Computed values

When FeSi-type ruthenium monosilicide (P2_13) is calculated with GGA-PBEsol, the volume of the conventional unit cell is 103.2 Å³ and the number of atoms in the cell is 8.